First-principles data

Calculations on NbReCl6 (#225) with r2SCAN yield a unit cell volume (32 atoms) of 915.5 Å³.

Calculations on Ca3PtIn3Ge2 (#189) with r2SCAN yield a unit cell volume of 205.9 Å³ and a number of formula units Z of 1.

Calculations on MgAl2O4 spinel (Fd-3m) with AM05 yield a unit cell volume of 534.2 Å³ and a number of atoms in the cell of 56.

With r²SCAN+rVV10, we obtain for WTc2As (#225) a unit cell volume (16 atoms) of 232.8 Å³.

Calculations on TiTaCo3Ag (#160) with r2SCAN yield a unit cell volume (hexagonal axes) of 254.6 Å³ and a number of atoms in the cell of 18.

With r2SCAN, we obtain for Sr2NCl (#166) a unit cell volume (hexagonal axes) of 277.2 Å³, a number of formula units Z of 3 and a volume per atom of 23.10 Å³.

With rigid-ion Morse (force field), we obtain for ilmenite-type MgSnO3 (R-3) a unit cell volume (hexagonal axes) of 343.6 Å³, a number of formula units Z of 6 and a volume per atom of 11.45 Å³.

With r2SCAN, we obtain for Au2TiF6 (P-31m) a unit cell volume of 124.9 Å³ and a number of formula units Z of 1.

With r²SCAN+rVV10, we obtain for AgTaO3 (#167) a unit cell volume (hexagonal axes) of 360.0 Å³ and a number of formula units Z of 6.

Calculations on Rb2SCl4Br2 (#139) with PET-OMat-S+D3(BJ) (machine-learned potential) yield a unit cell volume (18 atoms) of 513.7 Å³.

With r²SCAN+U, we obtain for Ba4Cu3O6F2 (#139) a unit cell volume of 483.0 Å³ and a number of formula units Z of 2.

Calculations on EuCoRuSi2 (I-4m2) with SevenNet-l3i5 (machine-learned potential) yield a unit cell volume of 166.4 Å³ and a number of formula units Z of 2.

With r²SCAN+rVV10, we obtain for CsKSn2O3 (#5) a unit cell volume of 649.9 Å³ and a number of formula units Z of 4.

Calculations on LaNi2BiSi (#107) with r2SCAN yield a unit cell volume (Z = 2) of 192.7 Å³.

With PET-OMat-S (machine-learned potential), we obtain for In2BAlN4 (#6) a unit cell volume of 96.51 Å³ and a number of atoms in the cell of 8.

Calculations on Na2TcCl6 (#148) with r²SCAN+rVV10 yield a unit cell volume (hexagonal axes, Z = 3) of 644.5 Å³ and a volume per atom of 23.87 Å³.